{"compound": "Zr₂ZnIn", "space_group": "Cmmm", "method": "MS0", "E_f [eV atom⁻¹]": -0.36}